First-principles data

cesium hydrogen selenide (space group P2$_1$/m) by r2SCAN+rVV10 => first-neighbor distance r(H–Se) 1.47 Å, first-neighbor distance r(Cs–Se) 3.75 Å
Ca$_3$AgP (space group Pnma) by r2SCAN+rVV10 => first-neighbor distance r(Ca–P) 2.89 Å, first-neighbor distance r(Ca–Ag) 3.02 Å
Sr$_3$ScIn$_{12}$ (space group P4/mmm) by r2SCAN => NN In–In separation 3.18 Å, first-neighbor distance r(Sc–In) 3.18 Å, first-neighbor distance r(Sr–In) 3.36 Å
Ba8CaB6N12 (space group Pm-3m) by r2SCAN => first-neighbor distance r(B–N) 1.34 Å, first-neighbor distance r(Ca–N) 2.60 Å, first-neighbor distance r(Ba–N) 2.77 Å
TaMo2B2 (space group P4/mbm) by r2SCAN => NN B–B separation 1.91 Å, first-neighbor distance r(Mo–B) 2.38 Å, first-neighbor distance r(Ta–B) 2.47 Å
Na$_4$GaRh$_3$S$_8$ (space group R$\bar{3}$m) by r2SCAN => first-neighbor distance r(Rh–S) 2.40 Å, first-neighbor distance r(Ga–S) 2.46 Å, first-neighbor distance r(Na–S) 2.80 Å
SrNi$_2$(AsO$_4$)$_2$·2H$_2$O (space group C2/m) by r2SCAN+U => first-neighbor distance r(H–O) 0.97 Å, first-neighbor distance r(As–O) 1.67 Å, first-neighbor distance r(Ni–O) 2.05 Å, first-neighbor distance r(Sr–O) 2.59 Å
Br2ClInSr (space group No. 11) by r2SCAN+rVV10 => first-neighbor distance r(Sr–Cl) 2.92 Å, first-neighbor distance r(Sr–Br) 3.06 Å, first-neighbor distance r(In–Br) 3.08 Å
LiYBr$_4$ (space group P2/m) by r2SCAN+rVV10 => first-neighbor distance r(Y–Br) 2.74 Å, first-neighbor distance r(Li–Br) 2.75 Å
Cu2MgV2O8 (space group P21/c) by r2SCAN+U => first-neighbor distance r(V–O) 1.66 Å, first-neighbor distance r(Cu–O) 1.91 Å, first-neighbor distance r(Mg–O) 2.04 Å
Sr3AlHO4 (space group I4/mcm) by r2SCAN => first-neighbor distance r(Al–O) 1.77 Å, first-neighbor distance r(Sr–O) 2.45 Å, first-neighbor distance r(Sr–H) 2.51 Å
CaSn$_2$S$_5$ (space group Pmmn) by r2SCAN+rVV10 => first-neighbor distance r(Sn–S) 2.32 Å, first-neighbor distance r(Ca–S) 2.82 Å